Computed values

Formula  Space group  System  Method  Remark  Result
silicon(IV) oxide  C2221, No. 20  under uniaxial strain of +4.5% in the [001] direction, other dimensions fixed  non-SCC DFTB (tight binding)  doubtful: the cell's symmetry or starting geometry may have kept it from a lower structure  E_strained − E_unstrained 7.151 meV per atom; uniaxial stress (+ tensile, − compressive) 0.587 GPa
SrCaMnO4  I4mm  (100) surface  DFT-r2SCAN  -  surface energy σ 1.2 J/m²
RbHPo  Amm2, No. 38  -  DFT-HSE06  -  calculated fundamental gap including spin–orbit effects 0.00 eV
Nb2TaN3  Immm, No. 71  -  LAK  -  density of states N(E) averaged over approximately E_F ± 0.2 eV 0.442 states/eV per atom
PtRh2Fe  P4/mmm, No. 123  -  DFT-HSE06  -  calculated energy band gap 0.0 eV
Al12Pd7Ca2  P-6, No. 174  -  DFT-r2SCAN  -  intensity reflection coefficient at 450 nm 48 %; intensity reflection coefficient at 550 nm 54 %; intensity reflection coefficient at 633 nm 58 %; intensity reflection coefficient at 650 nm 59 %
Zn3Hg2SeTe4  R3m, No. 160  (11-20) slab, thickness t = 8.7 Å  HISS  -  calculated minimum direct energy gap 2.127 eV
Nb2Li8O9  P-1, No. 2  -  DFT-r2SCAN  -  average net Bader charge per Li atom 0.90 e; average net Bader charge per Nb atom 2.82 e; average net Bader charge per O atom -1.42 e
Zn3Se2S  Cc  holes  HSE06+SOC  -  thermopower at 300 K for a doping level of 1e+18 cm⁻³ 502 μV K⁻¹; thermopower at 300 K for a doping level of 1e+19 cm⁻³ 309 μV K⁻¹; thermopower at 300 K for a doping level of 1e+20 cm⁻³ 142 μV K⁻¹; thermopower at 300 K for a doping level of 1e+21 cm⁻³ 52 μV K⁻¹
Rh4ScCa2Sb3  P-4m2, No. 115  -  DFT-r2SCAN  -  real dielectric function ε_1(633 nm) 1.4; imaginary permittivity ε″ at 633 nm 12
GaCrTaC  P-3m1, No. 164  -  DFT-r2SCAN  -  average net Bader charge per Ta atom 1.29 e; average net Bader charge per Cr atom 1.08 e; average net Bader charge per Ga atom -0.56 e; average net Bader charge per C atom -1.81 e
Sc4GeC2As  P-6m2, No. 187  -  DFT-r2SCAN  -  average net Bader charge per Sc atom 1.68 e; average net Bader charge per Ge atom -1.15 e; average net Bader charge per C atom -2.19 e; average net Bader charge per As atom -1.21 e
NaPuMoO4(SeO4)  I-4  -  DFT-r2SCAN  -  valence band effective density of states N_v at 300 K 7.5e+20 cm⁻³; VB1–VB2 splitting in the spin channel of the VBM 0.18 eV; energy spacing ΔE between the α- and β-spin valence-band tops 2.98 eV
wurtz-kesterite SnZnLi2S4  -  holes  r2SCAN+SOC  -  max. power factor/τ (T = 300 K) 11 ×10¹⁰ W/(m K² s); max. power factor/τ (T = 600 K) 26 ×10¹⁰ W/(m K² s); max. power factor/τ (T = 900 K) 34 ×10¹⁰ W/(m K² s)
HgMgSi2As4  I-4, No. 82  substitutional Ga on the Si site (site 2 of 2), 1 in every 16 substituted  r2SCAN+D3(BJ)  -  substitution energy E_sub 0.3 eV
MgSrSi2P4  I-4, No. 82  (110) slab, P-terminated, with SrSi beneath, from the bulk band edges  DFT-r2SCAN  -  surface ionisation energy 4.0 eV
Ti3HfN2  P-3m1, No. 164  -  DFT-r2SCAN  -  average net Bader charge per Hf atom 0.54 e; average net Bader charge per Ti atom 1.09 e; average net Bader charge per N atom -1.91 e
BiAlAu2  R-3m, No. 166  -  DFT-r2SCAN  -  plasma frequency ω_p 7.47 eV; square root of the mean-square Fermi velocity 11.4 ×10⁵ m/s; ρ_0 × λ 10.2 ×10⁻¹⁶ Ω m²; smallest intraband plasma frequency 7.09 eV; maximum plasma frequency 8.18 eV; ρ_0λ along the best axis 8.79 ×10⁻¹⁶ Ω m²
3C-SiC(110) covered by TiIr  -  -  r2SCAN with HSE06 band edges  this method failed its lab check  n-type barrier height 1.17 eV; p-type barrier height 1.05 eV
MoCu2O4  Fd-3m, No. 227  -  DFT-r2SCAN  -  highest infrared-active longitudinal optical mode frequency 748 cm-1
NaCl-type HoAs(100) on a cubic InSb(100) substrate  -  -  r2SCAN+rVV10  this method failed a lab check: work of separation  interfacial work of separation 0.638 J/m²
Zn4CdSe5  R3m, No. 160  -  DFT-r2SCAN  -  V/N 24 Å³/atom
MoTiCrO6  P42nm, No. 102  temp. 300 K  r2SCAN+U  -  phonon thermal conductivity 6.4 W/m-K; lattice thermal conductivity κ_l in the absence of isotopic disorder 6.4 W/m-K; κ_L at 100 nm grain size 4.5 W/m-K; thermal diffusivity α (lattice only) 2.2 mm²/s; constant-volume volumetric heat capacity ρc_v 2.89 MJ/(m³ K); mode-heat-capacity-weighted average anharmonic linewidth as a percentage of frequency 4.0
Au2Cs4HI  Cmcm, No. 63  -  r2SCAN+rVV10  -  V/N 39 Å³/atom
RuMg2Sc3  P4/mmm, No. 123  -  DFT-r2SCAN  -  unscreened Drude ħω_p 3.25 eV; lowest unscreened intraband plasma energy over electric-field directions 2.88 eV; lowest plasmon excitation energy 12.14 eV; localized surface plasmon resonance quality factor −ε_1/ε_2 at 633 nm 0.18; solar absorptivity of the opaque material 43 %; luminous transmittance T_lum for a 10 nm thin film 29 %
BaZn2O3  Cmcm  (001) surface  DFT-r2SCAN  may be polar  surface energy σ 2.1 J/m²
EuCs2Br4  I4/mmm, No. 139  -  r2SCAN+rVV10  -  CBM effective mass 0.54 m₀
Sc2SiTe  R-3m, No. 166  -  PET-OMat-S (machine-learned potential)  -  lowest q = 0 optical phonon frequency ν_opt (minus sign if imaginary) 132.6 cm-1
AlCr4  I4/mmm, No. 139  -  DFT-r2SCAN  -  shear modulus of elasticity 119 GPa; Young's modulus E 263 GPa
InMnMgO4  P4122, No. 91  temp. 300 K  r2SCAN+U  -  phononic part of the thermal conductivity for heat flow along the crystallographic a axis 15 W/m-K; κ_L,b 15 W/m-K; lattice thermal conductivity along [001] 13 W/m-K
Hg2Sr  P6/mmm, No. 191  -  DFT-r2SCAN  -  strontium electric field gradient (V_zz) -0.23 ×10²¹ V/m²; EFG asymmetry parameter η at the Sr site 0.00; abs(C_Q) for Sr 1.73 MHz; highest Sr NQR frequency 0.288 MHz
AuPd4Ba2Sb3  P-4m2, No. 115  -  DFT-r2SCAN  -  real dielectric function ε_1(633 nm) -2.6; imaginary permittivity ε″ at 633 nm 11